First-principles data

* LaIn2S4 (Cmmm, no. 65): DFT-PBEsol conventional cell volume 332.4 Å³, number of atoms in the cell 14
* WFe4NiAl4 (P4/nmm, no. 129): DFT-PBEsol conventional cell volume 234.0 Å³, number of atoms in the cell 20
* silicon (Si) (Imma, no. 74): DFT-r2SCAN conventional cell volume (40 atoms) 819.6 Å³
* MgRh3B2 (P6/mmm, no. 191): DFT-r2SCAN conventional cell volume 74.94 Å³, number of atoms in the cell 6
* Cr3W6Ta2 (C2/m, no. 12): HISS conventional cell volume 331.2 Å³, number of formula units Z 2, volume per atom 15.06 Å³
* Bi4Sb2S3 (P-3m1, no. 164): rVV10 conventional cell volume 267.0 Å³, number of formula units Z 1
* InGa3P4 (Pmm2, no. 25): DFT (LDA) conventional cell volume 169.0 Å³, number of atoms in the cell 8, volume per atom 21.12 Å³
* Gd3YTa12O36 (Cm): DFT-r2SCAN conventional cell volume 1302 Å³, number of formula units Z 2
* hafnium titanate (HfTiO4) (P4/mmm, no. 123): SevenNet-0 (machine-learned potential) conventional cell volume (6 atoms) 60.80 Å³
* TiCu3Au (Cm): DFT (LDA) conventional cell volume 128.7 Å³, number of atoms in the cell 10
* MgCo7O8 (Cm, no. 8): PBE+U conventional cell volume (Z = 2) 389.1 Å³, volume per atom 12.16 Å³
* Sr3Ca3SnGeS8 (R3m): r2SCAN+rVV10 conventional cell volume (hexagonal axes, 48 atoms) 1192 Å³, volume per atom 24.84 Å³
* LaAuAlGa5 (P4mm, no. 99): DFT-PBEsol conventional cell volume (Z = 1) 157.6 Å³, volume per atom 19.70 Å³
* barium gallate (BaGa2O4) (P21/m, no. 11): DFT-r2SCAN conventional cell volume (14 atoms) 184.0 Å³
* TmGaO3 (P63cm, no. 185): DFT-HSE06 conventional cell volume 355.5 Å³, number of atoms in the cell 30, volume per atom 11.85 Å³
* YLu3Cu4C4 (I-42m, no. 121): DFT-PBEsol conventional cell volume (Z = 2) 354.1 Å³, volume per atom 14.76 Å³